DFT (r2SCAN) run on rhombohedral RbTiSe2 (R-3m) finished: volume of the unit cell (hexagonal axes, Z = 3) = 305.4 Å³